* CrIn$_2$F$_6$ (C2/m): r2SCAN+U+rVV10 Bader partial charge averaged over In sites 1.22 e, Bader partial charge averaged over Cr sites 2.07 e, Bader partial charge averaged over F sites -0.75 e
* Ca$_5$Ba (Cm): r²SCAN ρλ along the worst axis 103 ×10⁻¹⁶ Ω m², spin polarisation of the current -30 %
* ScAuGe (P63mc): r2SCAN + SOC (remark: The undoped crystal's own electrons and holes change the coefficient by 10 μV/K or more up to 10²⁰ per cm³ at 300 K, up to 10²⁰ at 600 K and up to 10²⁰ at 900 K, and the second set's often at heavier doping and lower temperature too. Those values, of which some even have their sign reversed, hang on the overlap, and on giving electrons and holes the same relaxation time. r2SCAN can close a real gap. HSE06 gives these bands no gap) ratio of electrical conductivity to relaxation time at 300 K without doping 26 ×10¹⁸ per Ω m s, ratio of electrical conductivity to relaxation time at 600 K without doping 32 ×10¹⁸ per Ω m s, ratio of electrical conductivity to relaxation time at 900 K without doping 38 ×10¹⁸ per Ω m s
* CeRb$_3$Br$_6$ (P2$_1$/c): r2SCAN+U energy separation between the spin-up and spin-down valence band maxima 1.52 eV, spin splitting between the conduction band edges 0.86 eV
* baddeleyite-type hafnium oxide, complex formed by a substitutional Lu impurity at the Hf site and a substitutional Zr impurity at the Hf site: PBE0 donor level (+/0) above E$_v$ 0.62 eV, acceptor level (0/-) above E$_v$ 0.85 eV
* ZnNi$_3$Y$_2$ (P6$_3$/mmc): r²SCAN Im ε$_{inter}$ at ħω = 0.5 eV 54, Im ε$_{inter}$ at ħω = 0.75 eV 55, Im ε$_{inter}$ at ħω = 1 eV 44, Im ε$_{inter}$ at ħω = 1.25 eV 30, Im ε$_{inter}$ at ħω = 1.5 eV 29, Im ε$_{inter}$ at ħω = 2 eV 28
* Zn2Si2SbAs3 (C2): r2SCAN + SOC (remark: The undoped crystal's own electrons and holes change the coefficient by 10 μV/K or more up to 10¹⁸ per cm³ at 900 K, and the second set's often at heavier doping and lower temperature too. Those values hang on the gap, and on giving electrons and holes the same relaxation time. r2SCAN usually makes a gap too narrow. HSE06 gives these bands a gap of 1.29 eV) 600 K intrinsic carrier concentration 1.4e+15 cm^-3, 900 K intrinsic carrier concentration 8.8e+16 cm^-3
* Mg3Al14O24 (Cm), Mg vacancy, site 2a at 0.51 0 0.76, in the growth that favours it most: r2SCAN with HSE06 band edges formation energy E$_f$ of the defect with charge +2 for a Fermi level at the top of the valence band 3.20 eV, formation energy E$_f$ of the defect with charge +1 for a Fermi level at the top of the valence band 4.07 eV, formation energy E$_f$ of the defect with charge 0 for a Fermi level at the top of the valence band 4.62 eV, formation energy E$_f$ of the defect with charge -1 for a Fermi level at the top of the valence band 5.07 eV, formation energy E$_f$ of the defect with charge -2 for a Fermi level at the top of the valence band 7.14 eV
* Ca2Ni3O8 (C2/m): r2SCAN+rVV10 shear elastic modulus 60 GPa, modulus of elasticity 159 GPa
* double perovskite IrMgCa$_2$O$_6$: r²SCAN (remark: without LO-TO splitting) top zone-centre optical mode 759 1/cm
* CuSr$_2$SbS$_5$ (Cmc2$_1$): r²SCAN electric field gradient (EFG) V$_{zz}$ at copper nuclei 6.51 ×10²¹ V/m², η$_Q$(Cu) 0.13, size of the Cu NMR quadrupolar coupling C$_Q$ 34.7 MHz, maximum copper nuclear quadrupole resonance (NQR) frequency 17.4 MHz, electric field gradient (EFG) V$_{zz}$ at antimony nuclei -8.86 ×10²¹ V/m², η$_Q$(Sb) 0.24
* ZnLi$_2$Ge (I4/mmm), spin-restricted: r²SCAN E$_{form}$ -0.24 eV atom⁻¹